Ti₃Zn in Pm3̄m by r²SCAN => unit cell volume (Z = 1) 64.05 Å³, volume per atom 16.01 Å³
KCu4Se3 in P4/mmm by revPBE => unit cell volume 167.1 Å³, number of formula units Z 1, volume per atom 20.89 Å³
Y₂Mn₃O₆ in C2/m by r²SCAN+U => unit cell volume 287.5 Å³, number of atoms in the cell 22
FeAl2Ge in P21/c by r²SCAN => unit cell volume 240.3 Å³, number of atoms in the cell 16, volume per atom 15.02 Å³
RbAlS₂ in Immm by PET-OMat-S+D3(BJ) (machine-learned potential) => unit cell volume 444.8 Å³, number of atoms in the cell 16, volume per atom 27.80 Å³
Y₆In₃O in Cmc2₁ by r²SCAN => unit cell volume (Z = 4) 1094 Å³, volume per atom 27.34 Å³
double perovskite Sr₂ErNbO₆ by r²SCAN+rVV10 => unit cell volume (20 atoms) 276.0 Å³, volume per atom 13.80 Å³
Zn₃MnS₄ in P3m1 by r²SCAN+rVV10 => unit cell volume (8 atoms) 158.4 Å³